Computed values

Within MACE-MPA-0 (machine-learned potential), Sc6FeZn5 [Immm] is found to have a shear modulus (Hill average) of 40.11 GPa, a Young's modulus (Hill average) of 100.3 GPa, a Poisson's ratio (Hill average) of 0.250, a longitudinal speed of sound in a polycrystal of 4.909 km/s, a transverse speed of sound in a polycrystal of 2.834 km/s and an elastic Debye temperature of 356.9 K. TmMnGe [Pnma] was studied in r²SCAN (remark: 4f moments left out), where its log moment slope with log volume equals 0.57 and its hydrostatic bulk modulus equals 86.7 GPa. Conduction electrons in CaZnO2 [P3_121] was studied in HSE06+SOC, where its Seebeck coefficient at 300 K (doping 1e+18 per cm³) equals -374 μV/K, its Seebeck coefficient at 300 K (doping 1e+19 per cm³) equals -187 μV/K and its Seebeck coefficient at 300 K (doping 1e+20 per cm³) equals -55 μV/K. Within r²SCAN, Fr2NpO4 [I4/mmm] is found to have an electron mass (in the ab plane) of 1.6 m_e. Within r²SCAN, Ni4Zn3Sn [I4/mmm] is found to have an electrons per atom (filled shells, Ni 3d) of 9.1, a band centre from the Fermi level (filled shells, Ni 3d) of -1.90 eV, an electrons per atom (filled shells, Zn 3d) of 10, a band centre from the Fermi level (filled shells, Zn 3d) of -7.56 eV, an electrons per atom (filled shells, Sn 5s) of 1.5 and a band centre from the Fermi level (filled shells, Sn 5s) of -8.82 eV. Ge [P21] was studied in r²SCAN, where its bulk modulus equals 64 GPa. When Ge (diamond, Fd-3m) is measured, the bulk modulus is 75 GPa (300 K). Within r²SCAN, Ir3PdGe4 [Pm] is found to have an elastic constant (C11) of 351 GPa, an elastic constant (C12) of 133 GPa, an elastic constant (C13) of 127 GPa, an elastic constant (C22) of 210 GPa, an elastic constant (C23) of 141 GPa and an elastic constant (C33) of 260 GPa. a Tl contact on GaAs(110) was studied in r²SCAN, where its interface energy equals 0.69 J/m². Within r²SCAN, LaMnGa6 [P4/mmm] is found to have a formation energy of -0.39 eV per atom. Within r2SCAN+rVV10 with HSE06 band edges, orthorhombic Sr2SnS4(010) on top of cubic Ge(110) is found to have a valence offset (film less substrate) of -1.79 eV and a conduction offset (film less substrate) of 1.12 eV. Within PET-OMat-S (machine-learned potential), V2MnSn2Si4 [C2] is found to have a shear modulus (Hill average) of 64.09 GPa, a Young's modulus (Hill average) of 163.8 GPa, a highest zone-centre vibration of the computed cell of 423.5 cm⁻¹, a Poisson's ratio (Hill average) of 0.278, a longitudinal speed of sound in a polycrystal of 5.759 km/s and a transverse speed of sound in a polycrystal of 3.193 km/s. Ca2ReNi2 [C2/m] (fixed Ca2MnNi2 cell) was studied in HSE, where its calculated band gap equals 0.00 eV.